Calculated properties

Li-Zn-Al compound Li₂Zn₃Al (R-3m) by N12 → unit cell volume (hexagonal axes, 18 atoms) 280.7 Å³
Ag₂GeSeTe (P2₁/m) by SevenNet-0 (machine-learned potential) → unit cell volume 242.8 Å³, number of atoms in the cell 10
gallium indium phosphide Ga₂In₃P₅ (Imm2) by PBEsol → unit cell volume 462.9 Å³, number of formula units Z 2
Li₉Sr₈MgGa₈Al₁₂Si₂N₃₁ (P1) by r2SCAN → unit cell volume (Z = 1) 844.9 Å³
Pt-Cd-Al compound Pt₄Cd₃Al (P4/mmm) by r2SCAN → unit cell volume 130.6 Å³, number of atoms in the cell 8
Ta3NbIr2Al6 (P3m1) by BEEF-vdW → unit cell volume 186.7 Å³, number of formula units Z 1
Sb2S3 (R-3m) by LDA → unit cell volume (hexagonal axes) 341.1 Å³, number of formula units Z 3, volume per atom 22.74 Å³
MgBeSnPbP₂As₂ (P1) by HISS+SOC → unit cell volume 188.7 Å³, number of formula units Z 1
CsLiMn2As2 (P4mm) by HSE06 → unit cell volume 159.9 Å³, number of atoms in the cell 6
magnesium mercury zinc sulfide MgHgZnS₃ (Imm2) by PBEsol → unit cell volume 266.9 Å³, number of formula units Z 2
Sr-Au-Al compound Sr₂AuAl (Amm2) by PBEsol → unit cell volume 244.4 Å³, number of atoms in the cell 8
barium hexafluorohafnate (Cmme) by PBEsol (remark: doubtful: two programs disagree under PBEsol) → unit cell volume (Z = 4) 472.5 Å³